Computed values

| Formula | Space group | Functional | Result |
|---|---|---|---|
| Pd₉AuAl₂ | P4/mmm | r2SCAN meta-GGA | ωp 3.91 eV; rms band velocity at the Fermi level 3.37 ×10⁵ m/s; ρ0λ product 13.1 ×10⁻¹⁶ Ω m²; plasma frequency along the direction where it is lowest 3.59 eV; Drude plasma energy (maximum over directions) 4.06 eV; ρ0λ along the best axis 12.6 ×10⁻¹⁶ Ω m² |
| ScMnRu₂C | P4/mmm | r2SCAN meta-GGA | ωp 3.59 eV; rms band velocity at the Fermi level 3.99 ×10⁵ m/s; ρ0λ product 16.4 ×10⁻¹⁶ Ω m²; plasma frequency along the direction where it is lowest 3.21 eV; Drude plasma energy (maximum over directions) 4.25 eV; ρ0λ along the best axis 12.1 ×10⁻¹⁶ Ω m² |
| Ti₄Cr₂Ge₃C₃ | C2/c | r2SCAN meta-GGA | ωp 1.81 eV; rms band velocity at the Fermi level 1.45 ×10⁵ m/s; ρ0λ product 24.9 ×10⁻¹⁶ Ω m²; plasma frequency along the direction where it is lowest 1.45 eV; Drude plasma energy (maximum over directions) 1.99 eV; ρ0λ along the best axis 21.2 ×10⁻¹⁶ Ω m² |
| Y3Mg3Pd2Pt | P-62m | r2SCAN meta-GGA | ωp 3.31 eV; rms band velocity at the Fermi level 3.37 ×10⁵ m/s; ρ0λ product 17.0 ×10⁻¹⁶ Ω m²; plasma frequency along the direction where it is lowest 2.68 eV; Drude plasma energy (maximum over directions) 4.31 eV; ρ0λ along the best axis 10.0 ×10⁻¹⁶ Ω m² |
| ZrCuGeAs | P4/nmm | r2SCAN meta-GGA | ωp 3.17 eV; rms band velocity at the Fermi level 7.25 ×10⁵ m/s; ρ0λ product 37.4 ×10⁻¹⁶ Ω m²; plasma frequency along the direction where it is lowest 1.79 eV; Drude plasma energy (maximum over directions) 3.67 eV; ρ0λ along the best axis 29.3 ×10⁻¹⁶ Ω m² |
| Ti₂VPd₈ | C2/m | r2SCAN meta-GGA | ωp 2.08 eV; rms band velocity at the Fermi level 2.08 ×10⁵ m/s; ρ0λ product 25.8 ×10⁻¹⁶ Ω m²; plasma frequency along the direction where it is lowest 1.83 eV; Drude plasma energy (maximum over directions) 2.22 eV; ρ0λ along the best axis 21.7 ×10⁻¹⁶ Ω m² |
| Y₁₀Ge₃Si₃ | P6̄2m | r2SCAN meta-GGA | ωp 1.63 eV; rms band velocity at the Fermi level 2.23 ×10⁵ m/s; ρ0λ product 44.4 ×10⁻¹⁶ Ω m²; plasma frequency along the direction where it is lowest 1.62 eV; Drude plasma energy (maximum over directions) 1.64 eV; ρ0λ along the best axis 38.7 ×10⁻¹⁶ Ω m² |
| Hf₂ZnN | Cmcm | r2SCAN meta-GGA | ωp 3.48 eV; rms band velocity at the Fermi level 4.13 ×10⁵ m/s; ρ0λ product 18.1 ×10⁻¹⁶ Ω m²; plasma frequency along the direction where it is lowest 2.76 eV; Drude plasma energy (maximum over directions) 4.59 eV; ρ0λ along the best axis 10.1 ×10⁻¹⁶ Ω m² |
| Co₃NiN | Pm3̄m | r2SCAN meta-GGA | ωp 3.48 eV; rms band velocity at the Fermi level 2.17 ×10⁵ m/s; ρ0λ product 10.2 ×10⁻¹⁶ Ω m²; transport spin polarization -12 % |
| ScPtAl5 | P4/mmm | r2SCAN meta-GGA | ωp 5.14 eV; rms band velocity at the Fermi level 7.63 ×10⁵ m/s; ρ0λ product 15.0 ×10⁻¹⁶ Ω m²; plasma frequency along the direction where it is lowest 3.85 eV; Drude plasma energy (maximum over directions) 5.67 eV; ρ0λ along the best axis 12.4 ×10⁻¹⁶ Ω m² |
| LaPt₄Bi₁₂ | Im3̄ | r2SCAN+rVV10 | ωp 3.30 eV; rms band velocity at the Fermi level 4.62 ×10⁵ m/s; ρ0λ product 23.5 ×10⁻¹⁶ Ω m² |
| MgAu5As | P4/mmm | r2SCAN meta-GGA | ωp 6.87 eV; rms band velocity at the Fermi level 10.1 ×10⁵ m/s; ρ0λ product 11.1 ×10⁻¹⁶ Ω m²; plasma frequency along the direction where it is lowest 6.68 eV; Drude plasma energy (maximum over directions) 7.23 eV; ρ0λ along the best axis 10.4 ×10⁻¹⁶ Ω m² |
| Ba₄AgBi₈ | Pmm2 | r2SCAN+rVV10 | ωp 4.05 eV; rms band velocity at the Fermi level 9.21 ×10⁵ m/s; ρ0λ product 29.6 ×10⁻¹⁶ Ω m²; plasma frequency along the direction where it is lowest 0.70 eV; Drude plasma energy (maximum over directions) 5.24 eV; ρ0λ along the best axis 18.5 ×10⁻¹⁶ Ω m² |
| Mn₅Sb₄ | I4/m | r2SCAN meta-GGA | ωp 2.76 eV; rms band velocity at the Fermi level 4.63 ×10⁵ m/s; ρ0λ product 33.0 ×10⁻¹⁶ Ω m²; plasma frequency along the direction where it is lowest 2.10 eV; Drude plasma energy (maximum over directions) 3.75 eV; ρ0λ along the best axis 19.7 ×10⁻¹⁶ Ω m² |
| TiNbNi₆ | P6̄m2 | r2SCAN meta-GGA | ωp 2.93 eV; rms band velocity at the Fermi level 2.75 ×10⁵ m/s; ρ0λ product 18.1 ×10⁻¹⁶ Ω m²; plasma frequency along the direction where it is lowest 2.50 eV; Drude plasma energy (maximum over directions) 3.65 eV; ρ0λ along the best axis 10.2 ×10⁻¹⁶ Ω m² |
| Sr₃Mg₄Ag₄ | Immm | r2SCAN meta-GGA | ωp 4.01 eV; rms band velocity at the Fermi level 5.83 ×10⁵ m/s; ρ0λ product 19.1 ×10⁻¹⁶ Ω m²; plasma frequency along the direction where it is lowest 3.63 eV; Drude plasma energy (maximum over directions) 4.37 eV; ρ0λ along the best axis 17.0 ×10⁻¹⁶ Ω m² |
| YNi₁₂B₆ | R3̄m | r2SCAN meta-GGA | ωp 3.32 eV; rms band velocity at the Fermi level 3.01 ×10⁵ m/s; ρ0λ product 13.9 ×10⁻¹⁶ Ω m²; plasma frequency along the direction where it is lowest 3.20 eV; Drude plasma energy (maximum over directions) 3.55 eV; ρ0λ along the best axis 12.4 ×10⁻¹⁶ Ω m² |
| Zr₃PtAu₂Al₃ | P6̄2m | r2SCAN meta-GGA | ωp 2.48 eV; rms band velocity at the Fermi level 3.71 ×10⁵ m/s; ρ0λ product 30.6 ×10⁻¹⁶ Ω m²; plasma frequency along the direction where it is lowest 2.04 eV; Drude plasma energy (maximum over directions) 3.17 eV; ρ0λ along the best axis 19.4 ×10⁻¹⁶ Ω m² |
| Ca₇Pd₃ | P6₃mc | r2SCAN meta-GGA | ωp 2.46 eV; rms band velocity at the Fermi level 3.40 ×10⁵ m/s; ρ0λ product 29.7 ×10⁻¹⁶ Ω m²; plasma frequency along the direction where it is lowest 2.08 eV; Drude plasma energy (maximum over directions) 3.08 eV; ρ0λ along the best axis 20.0 ×10⁻¹⁶ Ω m² |
| SrPd2Ge2 | P4/nmm | r2SCAN meta-GGA | ωp 5.06 eV; rms band velocity at the Fermi level 6.52 ×10⁵ m/s; ρ0λ product 12.8 ×10⁻¹⁶ Ω m²; plasma frequency along the direction where it is lowest 3.14 eV; Drude plasma energy (maximum over directions) 5.78 eV; ρ0λ along the best axis 9.65 ×10⁻¹⁶ Ω m² |
| Ca3WN3 | Cmcm | r2SCAN meta-GGA | ωp 1.78 eV; rms band velocity at the Fermi level 2.39 ×10⁵ m/s; ρ0λ product 42.1 ×10⁻¹⁶ Ω m²; plasma frequency along the direction where it is lowest 1.21 eV; Drude plasma energy (maximum over directions) 2.48 eV; ρ0λ along the best axis 25.2 ×10⁻¹⁶ Ω m² |
| Ti4Mo2C3S3 | C2/c | r2SCAN meta-GGA | ωp 2.48 eV; rms band velocity at the Fermi level 3.12 ×10⁵ m/s; ρ0λ product 26.2 ×10⁻¹⁶ Ω m²; plasma frequency along the direction where it is lowest 2.06 eV; Drude plasma energy (maximum over directions) 2.69 eV; ρ0λ along the best axis 22.6 ×10⁻¹⁶ Ω m² |
| La2PtCu3Ga4 | P-4m2 | r2SCAN meta-GGA | ωp 4.37 eV; rms band velocity at the Fermi level 4.68 ×10⁵ m/s; ρ0λ product 12.7 ×10⁻¹⁶ Ω m²; plasma frequency along the direction where it is lowest 3.19 eV; Drude plasma energy (maximum over directions) 4.85 eV; ρ0λ along the best axis 10.3 ×10⁻¹⁶ Ω m² |
| LaCuSn | F-43m | r2SCAN meta-GGA | ωp 0.70 eV; rms band velocity at the Fermi level 2.73 ×10⁵ m/s; ρ0λ product 295 ×10⁻¹⁶ Ω m² |